Computed values

crystal & symmetry & theory & result \\
\hline
InAlPAs & P3m1 & DFT-r2SCAN & unit cell volume 291.0 Å³; number of formula units Z 3 \\
Ag2LiZn & P4/mmm & DFT-r2SCAN & unit cell volume (Z = 1) 61.07 Å³ \\
LiPbCrCl6 & P-31c & r2SCAN+U & unit-cell volume (Z = 2) 435.1 Å³; volume per atom 24.17 Å³ \\
AlMgRh2 & Fm-3m & DFT-r2SCAN & unit cell volume (Z = 4) 221.4 Å³; volume per atom 13.84 Å³ \\
Hf3MnTe2Zr3 & P-62m & DFT-r2SCAN & cell volume V 190.5 Å³; number of atoms in the cell 9; volume per atom 21.17 Å³ \\
beta-NiZn & Pm-3m & DFT-PBE & unit cell volume 24.08 Å³; number of atoms in the cell 2; volume per atom 12.04 Å³ \\
Sb4Te3 & R-3m & PET-OMat-S (machine-learned potential) & unit-cell volume (hexagonal axes, Z = 3) 706.4 Å³ \\
Ge & Ia-3 & GFN1-xTB (tight binding) & conventional cell volume (16 atoms) 361.0 Å³ \\
Br5SbSr4 & Immm & r2SCAN+rVV10 & unit-cell volume (20 atoms) 714.0 Å³ \\
AlCa2LaN & P4/mmm & HISS & unit cell volume 123.3 Å³; number of atoms in the cell 5 \\
Ge2Nb & I4/mmm & DFT-r2SCAN & cell volume V (Z = 2) 97.38 Å³ \\
PTa & I4_1md & optB88-vdW & cell volume V 128.1 Å³; number of formula units Z 4; volume per atom 16.01 Å³ \\
C12H12Cl2GaN & P2_1 & r2SCAN+rVV10 & unit cell volume 614.3 Å³; number of atoms in the cell 56 \\
C4V3W & Pm-3m & MACE-MPA-0 (machine-learned potential) & unit-cell volume 75.23 Å³; number of formula units Z 1; volume per atom 9.404 Å³ \\
K2Ta2Se3S & P3m1 & DFT (LDA) & volume of the conventional unit cell 164.9 Å³; number of formula units Z 1 \\
In2S5Zn2 & R3m & BEEF-vdW & volume of the conventional unit cell (hexagonal axes) 626.1 Å³; number of atoms in the cell 27 \\